Calculated properties

| compound | symmetry | functional | result |
|---|---|---|---|
| B1 ScSe | - | GGA-PBEsol | cell volume V (Z = 4) 157.0 Å³ |
| MgTi2O4 | P1 | r2SCAN+U | cell volume V 156.1 Å³; number of atoms in the cell 14 |
| SnSb2Se2Te2 | R3m | r2SCAN+rVV10 | cell volume V (hexagonal axes, Z = 3) 627.3 Å³ |
| Sr3Al3Si2 | Cmcm | r²SCAN | cell volume V (Z = 4) 861.1 Å³; volume per atom 26.91 Å³ |
| YRuO3 | Pnma | r²SCAN | cell volume V 228.6 Å³; number of formula units Z 4 |
| Ba5Zn4Ga | P4/mmm | MACE-MPA-0 (machine-learned potential) | cell volume V 345.5 Å³; number of atoms in the cell 10; volume per atom 34.55 Å³ |
| MgCd3Te2Se2 | Cmm2 | GGA-PBEsol | cell volume V (16 atoms) 491.6 Å³ |
| BaPbTi2O6 | P4/mmm | GGA-PBEsol | cell volume V 123.5 Å³; number of formula units Z 1; volume per atom 12.35 Å³ |